Simulation summary

At the DFT-r2SCAN level, Sr3MgIn2 intermetallic (space group P4/mmm, No. 123) shows an interband ε2 (0.5 eV) of 48, an interband ε2 (0.75 eV) of 34, an interband ε2 (1 eV) of 18, an interband ε2 (1.25 eV) of 15, an interband ε2 (1.5 eV) of 15 and an interband ε2 (2 eV) of 11.
At the r²SCAN+rVV10 level, the Ge2ON2(110)/HfO2(010) [Pbca] interface shows a work of separation of 2.66 J/m², a shortest distance across of 1.77 Å and an interface dipole of -0.337 eV.